formula; symmetry; theory; result
Sr2CePaAs4; P2/m; r2SCAN+rVV10; unit-cell volume (8 atoms) 227.0 Å³
Ba2Sr2Ag4Sb3As; Cm, monoclinic; HSE06; "volume of the conventional unit cell 703.3 Å³; number of atoms in the cell 24"
Hf2ZrO (hafnium zirconium oxide); Pnna, orthorhombic; r2SCAN; unit cell volume (Z = 4) 279.5 Å³
PbGeCl4; R-3m, rhombohedral; PET-OMat-S (machine-learned potential); unit cell volume (hexagonal axes, 18 atoms) 481.5 Å³
KVCl3 (potassium vanadium chloride); P6_3/mmc, hexagonal; r2SCAN+rVV10; "unit cell volume 239.6 Å³; number of atoms in the cell 10; volume per atom 23.96 Å³"
KLu2NbO6 (potassium lutetium niobium oxide); R3, rhombohedral; HSE06; cell volume (hexagonal axes, Z = 3) 423.9 Å³
BaPb intermetallic; Cmcm, orthorhombic; r2SCAN; "cell volume 334.0 Å³; number of formula units Z 4"
ScAsTe; P4/nmm, tetragonal; optB86b-vdW; unit cell volume (Z = 2) 131.6 Å³
Ga3C; C2; r2SCAN; "conventional cell volume (Z = 36) 2403 Å³; volume per atom 16.69 Å³"
BeZnGe2As4; I-42m, tetragonal; r2SCAN; "volume of the unit cell 336.8 Å³; number of formula units Z 2"
potassium hexaboride; Pm-3m, cubic; r2SCAN; cell volume V (7 atoms) 74.62 Å³
Ca(BrO3)2; Fdd2; r2SCAN; "unit cell volume 1061 Å³; number of formula units Z 8"
GeSi5; R32, rhombohedral; PBEsol; conventional cell volume (hexagonal axes, Z = 6) 738.7 Å³
CoAuSn intermetallic; I4/mmm, tetragonal; PBEsol; unit cell volume (Z = 4) 200.7 Å³
HgCd(SCN)4; I222; r2SCAN; unit cell volume (28 atoms) 625.2 Å³
In2Al2PBi3; Pmm2, orthorhombic; PBE; "volume of the conventional unit cell 264.8 Å³; number of atoms in the cell 8; volume per atom 33.10 Å³"